Simulation summary

compound, space group, case, functional, remark, CBM effective mass [m_e]
DyHIBr, R3m, -, r2SCAN+rVV10, -, 0.94
SrMnCl4, I41/amd, -, r2SCAN+U+rVV10, -, 1.50
Co1 Ge1 Li1 Ti1, "F-43m, cubic", -, DFT-r2SCAN, -, 4.80
Au1 I7 Pb2, "P-1, triclinic", -, r2SCAN+rVV10, -, 0.74
K2AuBi, Cmcm, -, r2SCAN+rVV10, -, 0.36
AgCuF3, I4/mmm, -, DFT-r2SCAN, -, 1.90
Bi2 Ca4 S1, "I4/mmm, tetragonal", -, r2SCAN+rVV10, -, 0.38
MgZn2SeTe2, P3m1, -, DFT-r2SCAN, -, 0.14
Ca2CmSbO6, Pc, -, DFT-r2SCAN, -, 0.67
Br2 Sr2 Te1, "R-3m, rhombohedral", -, r2SCAN+D3(BJ), -, 0.60
Cr1 Mg14 Mn1 O16, "Pmmm, orthorhombic", -, r2SCAN+U, -, 0.83
C16H19FO, "P2_1, monoclinic", -, r2SCAN+rVV10, -, 7.60
Mg2PbCl6, P-31m, -1.5% biaxial strain in the (0001) plane, DFT-PBEsol, -, 0.82
Ag1 Ca1 P1, "F-43m, cubic", -, DFT-r2SCAN, -, 0.14
Al7 As7 In1 P1, "Cm, monoclinic", at 2 GPa, DFT-PBEsol, doubtful, 0.32
B1 Mn3 O5, "Pbam, orthorhombic", -, r2SCAN+U, -, 1.80
Ga6AsP5, R3, -, DFT-r2SCAN, -, 0.18
Al1 Co4 Cu1 Se8, "F-43m, cubic", -, DFT-r2SCAN, -, 0.92
Ca3 O6 Ru1, "P2_1/c, monoclinic", -, DFT-HSE06, -, 2.00
LaU2O7, P21/m, -, r2SCAN+U, -, 5.10
NaUO(PO4), C2/c, -, r2SCAN+U, -, 7.90
Ge2 Hg1 O8 Ra3, "P-3m1, trigonal", -, DFT-r2SCAN, -, 0.37
Ca1 Ge1 Te2, "R-3m, rhombohedral", -, r2SCAN+rVV10, -, 0.35
Na3 O6 Sm1 Tm2, "C2/m, monoclinic", -, DFT-r2SCAN, -, 0.44
Au1 La3 S7 Sn1, "P6_3, hexagonal", -, DFT-r2SCAN, -, 1.30
Hf1 O6 Pb2 Sn1, "R3, rhombohedral", -, rMGGAC, -, 0.86
F6 I1 Tl1, "R-3m, rhombohedral", -, WC, -, 1.54
C3H5N3O8, "Cmc2_1, orthorhombic", -1.5% biaxial strain in the (001) plane, r2SCAN+rVV10, doubtful, 6.22
C9H4N3OSTl, "P2_1/c, monoclinic", -, r2SCAN+rVV10, -, 5.10
H6 Li2 Ni1, "Fm-3m, cubic", -, DFT-r2SCAN, -, 0.47
Al1 O6 Ta1 Ti1, "P4_2nm, tetragonal", -, DFT-r2SCAN, -, 1.70
magnesium molybdate, "P2/c, monoclinic", -, DFT-r2SCAN, -, 2.80